Computed values

Crystal; Space group; System; Functional; Remark; Result
TaCuGe; No. 62; -; HLE17; -; N(E) within ~0.4 eV of EF 0.275 states/eV per atom
AgGaSe2; No. 31; in the InGaSe2 lattice; PBEsol; -; N(E) within ~0.4 eV of EF 0.389 states/eV per atom
Ir2Cu3Al5; No. 12; neutral iridium self-interstitial, simulation box of 30 atoms; r2SCAN+D3(BJ); -; N(E) within ~0.4 eV of EF 0.303 states/eV per atom
Zn3CdAs8; No. 164; -; r2SCAN+rVV10; doubtful; N(E) within ~0.4 eV of EF 0.386 states/eV per atom
CdSn2Se2Te; Fmmm; -; BEEF-vdW; -; N(E) within ~0.4 eV of EF 0.214 states/eV per atom
Sr2Cu2O5; Pbam; +2.4% uniaxial strain along [100]; r2SCAN; -; "N(E) within ~0.4 eV of EF 0.464 states/eV per atom; strain energy 2.973 meV/atom; uniaxial tensile stress (negative in compression) 3.244 GPa"
Zr4FeCo; I422; -; HSE06; -; N(E) within ~0.4 eV of EF 0.638 states/eV per atom
Nb2Mo2V3CrC4; I4mm; -; PBEsol; -; "N(E) within ~0.4 eV of EF 0.597 states/eV per atom; Voigt–Reuss–Hill shear modulus 160.5 GPa; VRH Young's modulus 402.0 GPa; maximum zone-centre vibrational frequency of the computational cell 711.7 cm⁻¹; E_mix (ref. NbMoCr2C2 and NbMoV2C2, both P4mm) -13.90 meV/atom; isotropic Poisson ratio (VRH) 0.253"
Pt5AgZn4; No. 123; neutral antisite silver on the platinum sublattice (site 2 of 3), simulation box of 40 atoms; PBEsol; -; N(E) within ~0.4 eV of EF 0.263 states/eV per atom
A15 Mo3Ga; No. 223; -; LDA; doubtful: the k-mesh, or the interpolation on it, may be too coarse; N(E) within ~0.4 eV of EF 0.467 states/eV per atom
MnFe2Pt8; C2/m; -; PBEsol; -; "N(E) within ~0.4 eV of EF 0.969 states/eV per atom; spin polarization P close to the Fermi level -3.59 %; Voigt–Reuss–Hill shear modulus 90.49 GPa; VRH Young's modulus 241.2 GPa; maximum spin magnetic moment on a single atom 3.655 μ_B; isotropic Poisson ratio (VRH) 0.333"
Sr2Fe2MnCoSi4; C222; -; PBEsol; -; "N(E) within ~0.4 eV of EF 0.830 states/eV per atom; spin polarization P close to the Fermi level -22.44 %; maximum zone-centre vibrational frequency of the computational cell 413.5 cm⁻¹; maximum spin magnetic moment on a single atom 1.562 μ_B; E_mix (ref. SrFeCoSi2 and SrFeMnSi2, both I-4m2) 19.87 meV/atom"
K2TaSnO6; No. 225; -; SG4; -; N(E) within ~0.4 eV of EF 0.500 states/eV per atom
Mg7In; C2/m; -; mBEEF; -; N(E) within ~0.4 eV of EF 0.407 states/eV per atom
Ti4Mn2Ir4NiPtAl4; I-42m; -; HSE06; -; N(E) within ~0.4 eV of EF 0.180 states/eV per atom
TaO; No. 221; -; HISS; -; N(E) within ~0.4 eV of EF 0.159 states/eV per atom